First-principles data

compound	system	method	bulk modulus [GPa]
B2 IrAl	at 10 GPa	PET-OMAD-S (machine-learned potential)	276